Simulation summary

Compound & Space group & Theory & Formation energy [eV per atom] \\
\hline
rhombohedral SSe2Sn2 & R-3m, rhombohedral & rev-vdW-DF2 & -0.41 \\